Compound & Space group & Theory & Unit cell volume [Å³] & Number of formula units Z & Volume per atom [Å³] \\
\hline
K2PaBr2Cl4 & I4/mmm, tetragonal & r2SCAN+rVV10 & 570.2 & 2 & 31.68 \\